{"formula": "Y5As3", "sg": "P63/mcm", "xc": "r2SCAN", "remark": "the magnetic order is undecided", "total spin moment [μB/formula unit]": 0.00}
{"formula": "CaCu5-type lanthanum pentanickel", "sg": "#191", "xc": "TPSS", "total spin moment [μB/formula unit]": 1.46}
{"formula": "MoReS4", "sg": "P-6m2", "xc": "rev-vdW-DF2", "total spin moment [μB/formula unit]": 0.31}
{"formula": "monoclinic Al3C", "sg": "#14", "xc": "r2SCAN", "total spin moment [μB/formula unit]": 0.00}
{"formula": "hexagonal LiCaPdH3", "sg": "#176", "xc": "r2SCAN", "total spin moment [μB/formula unit]": 0.00}
{"formula": "monoclinic TlCrF3", "sg": "#14", "xc": "r2SCAN+U", "total spin moment [μB/formula unit]": 0.00}
{"formula": "hexagonal WPo3O9", "sg": "#173", "xc": "r2SCAN+rVV10", "total spin moment [μB/formula unit]": 0.00}
{"formula": "tetragonal GdMoO4", "sg": "#141", "xc": "HSE06", "remark": "other calculations of this phase find no net moment", "total spin moment [μB/formula unit]": 6.0}
{"formula": "tetragonal Mg2TiCd", "sg": "#123", "xc": "r2SCAN", "remark": "not the ground state", "total spin moment [μB/formula unit]": 1.86}
{"formula": "orthorhombic VHf2NbO8", "sg": "#35", "xc": "optB88-vdW", "remark": "another spin order may be lower", "total spin moment [μB/formula unit]": 2.00}
{"formula": "Cu27Se20", "sg": "P-4", "xc": "r2SCAN+rVV10", "total spin moment [μB/formula unit]": 0.00}
{"formula": "cubic Pd4HgIn3", "sg": "#229", "xc": "PBEsol", "total spin moment [μB/formula unit]": 0.00}
{"formula": "rhombohedral La2ON", "sg": "#166", "xc": "r2SCAN+rVV10", "total spin moment [μB/formula unit]": 0.00}
{"formula": "tetragonal CoAgAl2", "sg": "#123", "xc": "r2SCAN+rVV10", "remark": "other calculations of this phase find no net moment", "total spin moment [μB/formula unit]": 0.65}
{"formula": "rhombohedral Tm2Rh3Ge", "sg": "#166", "xc": "r2SCAN", "remark": "4f moments left out", "total spin moment [μB/formula unit]": 0.00}
{"formula": "calcite-type ferric borate", "xc": "r2SCAN+U", "total spin moment [μB/formula unit]": 0.00}